Ru₅NbZr₂Si₂ (P4/mbm, #127) by r²SCAN → CIELAB lightness L* 79, a* value 0.00, CIELAB b* -1, CIELAB chroma 1
La2NiRhSn4 (Amm2) by r²SCAN → CIELAB lightness L* 73, a* value 2, CIELAB b* 2, CIELAB chroma 3
Cu₇Pt₅ (C222, #21) by r²SCAN → CIELAB lightness L* 85, a* value 0.00, CIELAB b* 5, CIELAB chroma 5
Pd2ZnAl8 (C2/m) by r²SCAN → CIELAB lightness L* 86, a* value 1, CIELAB b* -3, CIELAB chroma 3
Al₂Ga₂Ca (I4/mmm, #139) by r²SCAN → CIELAB lightness L* 82, a* value -6, CIELAB b* 1, CIELAB chroma 6
In₃Ag₂Ba (Cmcm, #63) by r²SCAN → CIELAB lightness L* 83, a* value 0.00, CIELAB b* -2, CIELAB chroma 2
Hf5TaC4 (C2/m) by r²SCAN → CIELAB lightness L* 73, a* value 0.00, CIELAB b* 8, CIELAB chroma 8
Ga₂Cu₂CaSr (P3̄m1, #164) by r²SCAN → CIELAB lightness L* 86, a* value 2, CIELAB b* 3, CIELAB chroma 4
Al₂Pt₇Ba₃ (R3̄m, #166) by r²SCAN → CIELAB lightness L* 79, a* value 0.00, CIELAB b* 4, CIELAB chroma 4
GaPtNi (P6₃/mmc, #194) by r²SCAN → CIELAB lightness L* 80, a* value -2, CIELAB b* 5, CIELAB chroma 5
Y2Cu3Al5 (Ibam) by r²SCAN → CIELAB lightness L* 74, a* value 0.00, CIELAB b* -2, CIELAB chroma 2
Pt₂Rh₅Mo (Pbam, #55) by r²SCAN → CIELAB lightness L* 90, a* value 0.00, CIELAB b* 1, CIELAB chroma 1
Sr2Ag3AuGa4 (P-4m2) by r²SCAN → CIELAB lightness L* 88, a* value -2, CIELAB b* 6, CIELAB chroma 6
In₅Sc₄La (P4/mmm, #123) by r²SCAN → CIELAB lightness L* 79, a* value 3, CIELAB b* 0.00, CIELAB chroma 3
Pt₂CaBa (P6̄m2, #187) by r²SCAN → CIELAB lightness L* 62, a* value 8, CIELAB b* -7, CIELAB chroma 10
IrYCaGe₂ (C2/m, #12) by r²SCAN → CIELAB lightness L* 71, a* value 0.00, CIELAB b* -2, CIELAB chroma 2
In₂CuS₄ (Fd3̄m, #227) by r²SCAN → CIELAB lightness L* 45, a* value -5, CIELAB b* -11, CIELAB chroma 12
BiPbPd₂ (Cm, #8) by r²SCAN → CIELAB lightness L* 84, a* value 0.00, CIELAB b* 2, CIELAB chroma 2
PtZr₃ (Pm3̄n, #223) by r²SCAN → CIELAB lightness L* 86, a* value -5, CIELAB b* 5, CIELAB chroma 7
La₄BCl₄ (C2/m, #12) by r2SCAN+rVV10 → CIELAB lightness L* 60, a* value -1, CIELAB b* 7, CIELAB chroma 7
BiRhSb (P2₁/c, #14) by r²SCAN → CIELAB lightness L* 79, a* value -2, CIELAB b* -2, CIELAB chroma 2
LaCu3Si (Cmcm) by r²SCAN → CIELAB lightness L* 78, a* value 7, CIELAB b* 12, CIELAB chroma 14
YRuAl (Pnma) by r²SCAN → CIELAB lightness L* 84, a* value -1, CIELAB b* 4, CIELAB chroma 4
NiMg₂Sc (I4/mmm, #139) by r²SCAN → CIELAB lightness L* 77, a* value 0.00, CIELAB b* 1, CIELAB chroma 1